rVV10 predicts that 1T-SnSe2 (space group P-3m1) has a volume of the conventional unit cell of 81.05 Å³ and a number of formula units Z of 1. PET-OMat-S (machine-learned potential) gives hexagonal RuAl5Cu2 (space group P-6m2) a unit cell volume (Z = 1) of 117.8 Å³ and a volume per atom of 14.73 Å³. GGA-PBEsol predicts that CuPt-ordered GaInAs2 (space group R3m) has a unit-cell volume (hexagonal axes) of 305.6 Å³ and a number of atoms in the cell of 12. PET-OMat-S (machine-learned potential) gives trigonal Hf2Mn4Al3 (space group P-3m1) a volume of the conventional unit cell of 128.1 Å³, a number of formula units Z of 1 and a volume per atom of 14.24 Å³. HSE06+D3 gives CH7N7O4 (space group Pc) a volume of the conventional unit cell (Z = 2) of 347.5 Å³ and a volume per atom of 9.145 Å³. PET-OMat-S (machine-learned potential) gives NbWMoC3 (space group P3m1) a unit-cell volume (6 atoms) of 65.32 Å³ and a volume per atom of 10.89 Å³. GGA-PBE gives monoclinic Nb6C5 a unit cell volume (22 atoms) of 272.3 Å³. EAM (force field) predicts that trigonal Co2PdAl3 (space group P-3m1) has a volume of the unit cell (Z = 1) of 83.91 Å³ and a volume per atom of 13.98 Å³. r2SCAN+SOC predicts that La6ZnCd3 (space group Amm2) has a cell volume V (20 atoms) of 616.5 Å³. r²SCAN gives orthorhombic NiTaMo4 (space group Cmmm) a cell volume V (12 atoms) of 184.3 Å³ and a volume per atom of 15.36 Å³. r²SCAN gives monoclinic Li2CuPdO4 (space group P2/m) a unit cell volume (Z = 1) of 75.68 Å³. r²SCAN predicts that orthorhombic Lu2YPt2 (space group Pnma) has a cell volume of 473.6 Å³ and a number of formula units Z of 4. r2SCAN+rVV10 predicts that monoclinic Sn4SiTe6 (space group Cc) has a cell volume (Z = 4) of 1582 Å³. r²SCAN gives GaSc3N4 (space group Pm) a volume of the unit cell of 103.4 Å³, a number of formula units Z of 1 and a volume per atom of 12.93 Å³. MACE-MPA-0 (machine-learned potential) predicts that Ni3Ag2Cu2 (space group C2/m) has a unit cell volume of 187.0 Å³ and a number of formula units Z of 2. PET-MAD-S 1.6 (machine-learned potential) predicts that orthorhombic Cu2SnSe2Te (space group Imm2) has a conventional cell volume of 299.8 Å³ and a number of atoms in the cell of 12. MACE-MPA-0 (machine-learned potential) predicts that rhombohedral LiTaS3 (space group R3c) has a unit cell volume (hexagonal axes) of 588.9 Å³, a number of formula units Z of 6 and a volume per atom of 19.63 Å³. vdW-DF2 predicts that monoclinic ordered Si0.75Ge0.25O2 (space group C2/m) has a cell volume (24 atoms) of 214.8 Å³ and a volume per atom of 8.951 Å³. r²SCAN gives triclinic vanadium dioxyfluoride (space group P1) a unit cell volume of 293.3 Å³ and a number of formula units Z of 6. GGA-PBEsol gives hexagonal AgSnN (space group P63mc) a cell volume (Z = 2) of 95.43 Å³ and a volume per atom of 15.91 Å³. r²SCAN predicts that trigonal YCuSe2 (space group P3m1) has a volume of the unit cell (4 atoms) of 92.36 Å³. HSE12s predicts that orthorhombic MnPt2 (space group Immm) (remark: not the ground state) has a unit cell volume (6 atoms) of 93.00 Å³ and a volume per atom of 15.50 Å³. GGA-PBEsol predicts that monoclinic ordered Ge0.375Sn0.625 (space group Cm) has a cell volume V of 481.3 Å³ and a number of atoms in the cell of 16. r2SCAN+rVV10 gives tetragonal Na4ZrSe4 (space group P42/nmc) a unit cell volume (18 atoms) of 486.5 Å³ and a volume per atom of 27.03 Å³.